Calculations on PtZn (space group P4/nmm) with r2SCAN yield a unit-cell volume of 58.52 Å³ and a number of formula units Z of 2. With r2SCAN, we obtain for Zn3Hf (space group Pm-3m, No. 221) a unit cell volume (Z = 1) of 63.88 Å³. With r2SCAN, we obtain for orthorhombic MnCoSi (space group Pnma) a volume of the conventional unit cell of 144.0 Å³ and a number of formula units Z of 4. With r2SCAN, we obtain for Ta3Nb3Si4 (space group Amm2) a unit cell volume of 316.9 Å³ and a number of atoms in the cell of 20.